| crystal | space group | theory | result |
|---|---|---|---|
| Al3Ni2Sr | Cmcm | r2SCAN | mean Bader atomic volume of strontium 19.3 Å³; mean Bader atomic volume of nickel 23.4 Å³; mean Bader atomic volume of aluminum 12.5 Å³ |
| Sr2PtAu3Ge4 | P-4m2 | r2SCAN | mean Bader atomic volume of strontium 18.6 Å³; mean Bader atomic volume of platinum 24.4 Å³; mean Bader atomic volume of gold 25.2 Å³; mean Bader atomic volume of germanium 18.5 Å³ |
| ordered Sc2Ga2.5Al0.5 | P4/m | r2SCAN | mean Bader atomic volume of scandium 12.2 Å³; mean Bader atomic volume of gallium 23.9 Å³; mean Bader atomic volume of aluminum 16.7 Å³ |
| O6Pb2TiZr | R3 | r2SCAN | mean Bader atomic volume of lead 20.3 Å³; mean Bader atomic volume of zirconium 10.0 Å³; mean Bader atomic volume of titanium 7.1 Å³; mean Bader atomic volume of oxygen 13.1 Å³ |
| WFe3 | Immm | r2SCAN | mean Bader atomic volume of tungsten 15.4 Å³; mean Bader atomic volume of iron 11.6 Å³ |
| S2Sb2Se | Pnma | r²SCAN+rVV10 | mean Bader atomic volume of antimony 22.4 Å³; mean Bader atomic volume of selenium 37.6 Å³; mean Bader atomic volume of sulfur 28.6 Å³ |
| CsH2 | C2/m | r2SCAN | mean Bader atomic volume of cesium 41.6 Å³; mean Bader atomic volume of hydrogen 15.1 Å³ |
| TaW3 | Cm | r2SCAN | mean Bader atomic volume of tantalum 14.4 Å³; mean Bader atomic volume of tungsten 17.0 Å³ |
| MoPd5Zn4 | P4/mmm | r2SCAN | mean Bader atomic volume of molybdenum 14.6 Å³; mean Bader atomic volume of palladium 16.4 Å³; mean Bader atomic volume of zinc 11.2 Å³ |
| IrTi | Amm2 | r2SCAN | mean Bader atomic volume of titanium 9.0 Å³; mean Bader atomic volume of iridium 20.9 Å³ |
| Ca2ScOsO6 | P21/c | r2SCAN | mean Bader atomic volume of calcium 11.5 Å³; mean Bader atomic volume of scandium 8.1 Å³; mean Bader atomic volume of osmium 10.6 Å³; mean Bader atomic volume of oxygen 12.9 Å³ |
| Ba3NpO9Zn2 | P-3m1 | r2SCAN | mean Bader atomic volume of barium 22.1 Å³; mean Bader atomic volume of zinc 8.6 Å³; mean Bader atomic volume of neptunium 12.7 Å³; mean Bader atomic volume of oxygen 13.0 Å³ |